First-principles data

monoclinic PdY4PS2 in P2/m, monoclinic was studied in r²SCAN, where its interband ε_2 averaged over 800–2500 nm equals 22. Within r2SCAN+U, monoclinic RuCuCa2O6 in P2_1/c, monoclinic is found to have a cell volume per atom of 11.1 A^3/atom. WH in P63/mmc (-1.5% biaxial strain in the (0001) plane) was studied in r²SCAN, where its lowest zone-centre optic mode frequency (negative when imaginary) equals 146.7 cm⁻¹. Within r²SCAN, tetragonal SnHfY in P4/nmm, tetragonal is found to have a colour parameter L* of 75, a CIE 1976 a* coordinate of 0.00, a b* value of 1 and a chroma C* of 1. Within r²SCAN, monoclinic Cd2CaTeO6 in P2_1/c, monoclinic is found to have an EFG tensor eigenvalue V_zz for Ca of -2.94 ×10²¹ V/m², a Ca quadrupolar asymmetry parameter η_Q of 0.96, a magnitude of the Ca quadrupole coupling constant of 2.90 MHz, a highest zero-field quadrupole resonance frequency of the Ca nuclei of 0.559 MHz, an EFG tensor eigenvalue V_zz for Cd of -8.00 ×10²¹ V/m² and a Cd quadrupolar asymmetry parameter η_Q of 0.47. Within r²SCAN, tetragonal Rh3RuLa2Ge4 in P-4m2, tetragonal is found to have a colour parameter L* of 73, a CIE 1976 a* coordinate of 0.00, a b* value of 1 and a chroma C* of 1. Within MS0, a neutral Se vacancy (next to 1 Mo and 2 Ta) in a sheet of TaMoSe4 (36-atom cell, from the pure elements) (remark: doubtful: it includes the strain energy of another functional's geometry) is found to have an E_f of 2.52 eV. Within HSE06+D3, orthorhombic SnClF3 in Cmcm, orthorhombic (at 4 GPa) is found to have a computed E_g^dir of 3.902 eV.